Calculated properties

[r2SCAN+U] AlV2O4 in I41/amd, tetragonal: mean Bader charge (Al) = 2.56 e, mean Bader charge (V) = 1.74 e, mean Bader charge (O) = -1.51 e
[r2SCAN+rVV10] Cs2(C6HO4Cl2)2(C6H2O4Cl2)·6H2O in P-1, triclinic: bulk over shear modulus = 2.09, longitudinal sound speed = 3.87 km/s, transverse sound speed = 2.09 km/s, mean sound speed = 2.33 km/s, Debye temperature = 306 K, minimum lattice thermal conductivity = 0.87 W/(m K)
[hybrid DFT (HSE06)] MoV3C4 in Pmm2, orthorhombic: lowest optical phonon at the zone centre (negative if imaginary) = 130.2 cm⁻¹
[DFT (r2SCAN)] RbLiHfS3 in Cmcm, at 300 K: median speed (heat carriers along the worst direction) = 1.6 km/s, median lifetime (heat carriers along the worst direction) = 24 ps
[hybrid DFT (HSE06)] CuAsO3 in Pmma, orthorhombic: calculated band gap = 1.08 eV
[vdW-DF-cx] LaScRhSi2 in I-4m2, tetragonal, point defect Vac_{Rh} (q = 0), 25-atom supercell: density of states within about 0.4 eV of the Fermi level = 0.458 states/eV per atom
[r2SCAN+U] NiPaF6 in Fm-3m, cubic: sizes of spin moments (with spin-orbit coupling, Ni) = 1.76 μB, sizes of spin moments (with spin-orbit coupling, Pa) = 0.76 μB, net spin moment (with spin-orbit coupling) = 2.94 μB per formula unit
[hybrid DFT (HSE06)] spinel MnFe2O4 in Fd-3m: isotropic shear modulus = 67.3 GPa, isotropic Young's modulus = 179 GPa, isotropic Poisson's ratio = 0.330, elastic constant C11 = 234 GPa, elastic constant C12 = 146 GPa, elastic constant C13 = 146 GPa
[DFT (r2SCAN)] Ba3PbZr2O9 in P-3m1: nearest neighbours (Zr–O) = 2.09 Å, nearest neighbours (Pb–O) = 2.16 Å, nearest neighbours (Ba–O) = 2.98 Å
[DFT (r2SCAN)] Ti6CoIr5 in Cmmm, orthorhombic: plasma frequency = 3.94 eV, rms Fermi velocity = 3.32 ×10⁵ m/s, resistivity times mean free path = 12.1 ×10⁻¹⁶ Ω m², lowest plasma frequency = 3.62 eV, highest plasma frequency = 4.43 eV, resistivity times mean free path along best axis = 10.4 ×10⁻¹⁶ Ω m²
[DFT (r2SCAN)] β-Ga2O3 in C2/m, F on O's site next to Sn on Ga's site: binding energy (positive if they attract) (F_O(+1) + Sn_Ga(+1) → F_O–Sn_Ga(+2)) = -0.75 eV
[DFT (r2SCAN)] WMo2Cr in P4mm, tetragonal: formation energy = 0.11 eV/atom
[DFT (r2SCAN)] Ir4Si5 in P21/m, monoclinic: resistivity rise at 300 K = 0.37 % per K, resistivity at 77 K = 5.5 μΩ cm, resistivity of 8nm wire along best of three axes at 300 K = 20 μΩ cm, current weighted mean free path at 300 K = 9.1 nm, Drude lifetime at 300 K = 13 fs, electronic thermal conductivity by Wiedemann Franz at 300 K = 24 W/(m K)
[DFT (r2SCAN)] Cs3GeF7 in P4/mbm, tetragonal: mean phonon frequency (Cs) = 61 cm-1, mean phonon frequency (Ge) = 309 cm-1, mean phonon frequency (F) = 280 cm-1
[DFT-PBEsol] MgSnAt4, free-standing 2D crystal: electron affinity = 3.50 eV
[hybrid DFT (HSE06)] FeCo2Sb in I4/mmm (remark: doubtful: it relaxed to a cell whose proportions differ from the given one's by over 8%): density of states within about 0.2 eV of the Fermi level = 0.290 states/eV per atom, spin polarisation near the Fermi level = -56.80 %, largest spin moment on one atom = 3.405 μB
[r2SCAN+SOC] PbCdIn2Cl6 in P4mm, tetragonal: valence spin splitting = 0.00 meV, valence spin splitting coefficient α = 0.06 eV Å, conduction spin splitting = 93 meV, conduction spin splitting coefficient α = 0.45 eV Å
[HISS] Nb3Cr in P4/mmm, tetragonal: calculated band gap = 0.00 eV
[r2SCAN+rVV10 with HSE06 band edges] γ-Ca2GeO4(010)/tetragonal SrTiN2(001) heterostructure: valence offset (film less substrate) = -3.80 eV, conduction offset (film less substrate) = -0.27 eV
[HSE06+SOC] CsAl(NH2)4 in P4/n, electrons: Seebeck coefficient at 600 K (doping 1e+18 per cm³) = -468 μV/K, Seebeck coefficient at 600 K (doping 1e+19 per cm³) = -274 μV/K, Seebeck coefficient at 600 K (doping 1e+20 per cm³) = -107 μV/K
[hybrid DFT (HSE06)] GaMo4Se8(100) surface in F-43m, cubic, top layer 4 Se, then 2 Mo, from the bulk band edges: surface ionization energy = 5.53 eV
[r2SCAN+SOC] Mg2Sn3O8 in P63mc, electrons: Seebeck coefficient at 300 K (doping 1e+18 per cm³) = -342 μV/K, Seebeck coefficient at 300 K (doping 1e+19 per cm³) = -159 μV/K, Seebeck coefficient at 300 K (doping 1e+20 per cm³) = -43 μV/K
[r2SCAN+rVV10 shifted to the HSE06 gap] Bi6SnTe10 in R-3m, rhombohedral: refractive index at long wavelengths = 5.19, electronic permittivity = 27.0, refractive index at 589 nm = 6.75, birefringence at long wavelengths = 0.243, birefringence at 589 nm = 0.134, onset of direct absorption at 1 per μm = 1.01 eV
[PBEsol+D3(BJ)] MgAu4Zn2Al(10-10) surface in R-3m, rhombohedral, film thickness 5.2 Å (remark: doubtful): density of states within about 0.2 eV of the Fermi level = 0.275 states/eV per atom